Compound & Space group & Method & Result \\
\hline
ZrRu2 & P63/mmc & r²SCAN & unit cell volume 196.7 Å³; number of formula units Z 4; volume per atom 16.39 Å³ \\
Al1 Ge5 Ni4 Ru2 & I4/mmm & SOGGA & unit cell volume 300.7 Å³; number of formula units Z 2 \\
LiAt·H$_2$O & Pmma & r2SCAN+rVV10 & unit cell volume (Z = 2) 162.7 Å³; volume per atom 16.27 Å³ \\
Cl4 In1 Se1 Ta1 & C2 & r2SCAN+SOC & unit cell volume 404.9 Å³; number of formula units Z 2; volume per atom 28.92 Å³ \\
Ag1 Co1 Fe1 Pb1 & F$\bar{4}$3m & GGA-PBE & unit cell volume 267.7 Å³; number of formula units Z 4 \\
S2 Se2 Sn1 Ti1 & P3m1 & rVV10 & unit cell volume 140.1 Å³; number of formula units Z 1 \\
Al1 As2 Ga2 Sb1 & I$\bar{4}$m2 & PBE+D4 & unit cell volume 297.8 Å³; number of formula units Z 2 \\
silicon monotelluride & R3m & optB88-vdW & unit cell volume (hexagonal axes) 158.1 Å³; number of formula units Z 3 \\